Computed values

Crystal; Space group; Method; Result
Zn₂CdMg₄STe₆; Cm; PET-MAD-S 1.6 (machine-learned potential); "unit cell volume 857.6 Å³; number of formula units Z 2; volume per atom 30.63 Å³"
LaZrBr₂; R3m; PBE+D3(BJ); "volume of the conventional unit cell (hexagonal axes) 345.9 Å³; number of atoms in the cell 12"